| compound | space group | theory | result |
|---|---|---|---|
| MgPt5Sn | P4/mmm | DFT-r2SCAN | second-order elastic constant C11 253 GPa; second-order elastic constant C12 159 GPa; second-order elastic constant C13 145 GPa; second-order elastic constant C33 252 GPa; second-order elastic constant C44 80.3 GPa; second-order elastic constant C66 110 GPa |
| Sc3Cu2In | P4/mmm | DFT-r2SCAN | second-order elastic constant C11 129 GPa; second-order elastic constant C12 58.0 GPa; second-order elastic constant C13 75.0 GPa; second-order elastic constant C33 111 GPa; second-order elastic constant C44 60.5 GPa; second-order elastic constant C66 55.7 GPa |
| Cs4PdP2S8 | P-1 | r²SCAN+rVV10 | second-order elastic constant C11 32.5 GPa; second-order elastic constant C12 9.1 GPa; second-order elastic constant C13 8.7 GPa; second-order elastic constant C22 29.3 GPa; second-order elastic constant C23 10.5 GPa; second-order elastic constant C33 37.1 GPa |
| Zr4C2TeSe | P-6m2 | DFT-r2SCAN | second-order elastic constant C11 270 GPa; second-order elastic constant C12 80.7 GPa; second-order elastic constant C13 90.6 GPa; second-order elastic constant C33 289 GPa; second-order elastic constant C44 118 GPa |
| V3Mo3Si2 | R32 | DFT-r2SCAN | second-order elastic constant C11 421 GPa; second-order elastic constant C12 146 GPa; second-order elastic constant C13 151 GPa; second-order elastic constant C33 415 GPa; second-order elastic constant C44 146 GPa; second-order elastic constant C14 12.9 GPa |
| Ni5Ir | C2/m | DFT-r2SCAN | second-order elastic constant C11 377 GPa; second-order elastic constant C12 188 GPa; second-order elastic constant C13 145 GPa; second-order elastic constant C22 325 GPa; second-order elastic constant C23 186 GPa; second-order elastic constant C33 386 GPa |
| Sr4ZnFe3O12 | Im-3m | r²SCAN+U | second-order elastic constant C11 244 GPa; second-order elastic constant C12 95.7 GPa; second-order elastic constant C44 94.0 GPa |
| Fe4CoIrSi2 | P-4m2 | DFT-r2SCAN | second-order elastic constant C11 391 GPa; second-order elastic constant C12 98.5 GPa; second-order elastic constant C13 194 GPa; second-order elastic constant C33 286 GPa; second-order elastic constant C44 142 GPa; second-order elastic constant C66 54.3 GPa |